First-principles data

crystal  space group  system  theory  remark  result
IrI₂Br  C2/m  -  r²SCAN+rVV10 shifted to the HSE06 gap  -  theoretical E_onset − Eg 0.28 eV; energy at which direct absorption first reaches 10 per micrometre 2.84 eV; optical absorption coefficient for vertical transitions at a wavelength of 589 nm 0.00 per μm; ideal solar conversion efficiency of a 0.5 micron thick PV cell without phonon-assisted absorption 10.7 %
Cs₂Ga₃ intermetallic  I4/mmm  -  HSE06  -  theoretical VBM–CBM gap 0.17 eV
Cs₇O₂I₃  Cmmm  -  r²SCAN+rVV10  -  volume per atom 40.4 Å3/atom
Sr₄Zr₄O₁₁ (strontium zirconium oxide)  P1  -  r2SCAN  signs depend on the cell's orientation  piezoelectric stress coefficient e11 0.21 C/m2; piezoelectric stress coefficient e12 0.29 C/m2; piezoelectric stress coefficient e13 -0.02 C/m2; piezoelectric stress coefficient e14 0.01 C/m2; piezoelectric stress coefficient e15 -0.29 C/m2; piezoelectric stress coefficient e16 0.32 C/m2
MnFeCl4  C2/m  -  r²SCAN+U+rVV10  -  distance to the convex hull 3 meV per atom; theoretical density 3.15 g/cm3
GaAl₂As₃ (gallium aluminum arsenide)  Cc  point defect Si_Ga  r²SCAN with HSE06 band edges  further charges may be stable  transition level ε(+1/-1) measured from the VBM 2.00 eV; transition level ε(+1/-1) measured down from the CBM 0.08 eV
Sn₃O₄ (tin oxide)  P4₂/mbc  point defect N_O, 8h site at (0.1, 0.62, 0)  r²SCAN with HSE06 band edges  further charges may be stable  unpaired-spin count for q = 0 1; unpaired-spin count for q = -1 0.00
TiSn₂O₆ (titanium tin oxide)  P4₂/mnm  p-type transport  HSE06 + spin-orbit coupling  -  S (600 K, doping 1e+18 cm⁻³) 639 μV/K; S (600 K, doping 1e+19 cm⁻³) 441 μV/K; S (600 K, doping 1e+20 cm⁻³) 248 μV/K; S (600 K, doping 1e+21 cm⁻³) 88 μV/K
AgCuZn2  R-3m  (11-20) surface, 5.5 Å film  vdW-DF-C09  doubtful: it includes the strain energy of another functional's geometry  γ_surf 1.69 J/m^2
Ru₂As₃ (ruthenium arsenide)  C2/m  Mössbauer hyperfine parameters of 99Ru  r2SCAN  -  site-averaged isomer shift δIS (rel. to Ru metal) -0.50 mm/s
GeSe₃  P1̄  -  r²SCAN+rVV10  -  ΔEf -0.15 eV per atom
cubic DyH₂ (111)/rhombohedral RbLaO₂ (0001) interface  -  -  r²SCAN+rVV10  -  shortest film–substrate distance 3.40 Å; interfacial dipole 1.15 eV
CoNb₄Te₄ (cobalt niobium telluride)  Pbam  -  r²SCAN+rVV10  -  largest on-site spin moment (sphere-integrated) 1.32 μB
ErPaMoO₆ (erbium protactinium molybdenum oxide)  P4₂nm  -  r²SCAN shifted to the HSE06 gap  4f levels left out  theoretical E_onset − Eg 0.04 eV; energy at which direct absorption first reaches 10 per micrometre 1.98 eV; optical absorption coefficient for vertical transitions at a wavelength of 589 nm 12 per μm; ideal solar conversion efficiency of a 0.5 micron thick PV cell without phonon-assisted absorption 18.9 %
Pb (001) on ZrN (001) (rock salt structure)  -  -  r²SCAN+rVV10  -  reversible work per unit area to separate the interface into two free surfaces 1.21 J/m^2; Wad (capped at 2γ_metal) 0.93 J/m^2; Young contact angle θY 0 °; interfacial distance 2.95 Å
MgZnCd2Te2Se2  Cm  -  PBEsol  doubtful  static dielectric constant 10.6